First-principles data

BeO₃Ti (Cmcm) by HSE -> formation energy -2.9 eV/atom
AuInTe₂ (Pna2₁) by r²SCAN+rVV10 -> formation energy -0.2 eV/atom
rhombohedral Ca₃O₅Si by r²SCAN (remark: doubtful: it includes the strain energy of another functional's geometry) -> formation energy -3.3 eV/atom; vs lab value: formation enthalpy -2929 kJ/mol, or -3.3732 eV/atom (hatrurite, 298 K)
CaP₂Si (Fdd2) by r²SCAN+rVV10 -> formation energy -0.8 eV/atom
AgAsCa (P-62m) by revPBE (remark: doubtful: it includes the strain energy of another functional's geometry) -> formation energy -0.8 eV/atom
Cs3Rh6Pb2Bi4 (I4/mmm) by r²SCAN -> formation energy -0.3 eV/atom
Li5Mn3F12 (P-1) by r²SCAN -> formation energy -3.0 eV/atom
BIr₃Ti (Pm-3m) by r²SCAN -> formation energy -0.4 eV/atom